DFT results

Ag2HgSnS3Se (Cm)
functional: r²SCAN
unit cell volume (Z = 2): 407.8 Å³